Calculations on tetragonal MgCdSe2 (001) (P-4m2, no. 115) (terminated by half a layer of Cd over Se, from the bulk band edges) with hybrid DFT (HSE06) yield a surface ionization energy of 6.4 eV.